formula; symmetry; functional; remark; share of the lattice thermal conductivity that is tunnelling between modes at 300 K by the Boltzmann equation in HSE06 [%]; ratio of the lattice thermal conductivity in HSE06 at 300 K in the best direction to that in the worst; lattice thermal conductivity in HSE06 at 300 K in the worst direction [W/(m K)]; mean width of the phonons, as a share of their frequency, in HSE06 at 300 K [%]; mean lattice thermal conductivity at 300 K by the Boltzmann equation in HSE06 [W/(m K)]
rhombohedral zinc hexafluorotitanate; R-3; Boltzmann equation in the hybrid HSE06; relaxed again to a volume 11% larger than its try's; 24.14; 1.13; 1.95; 6.3; 2.04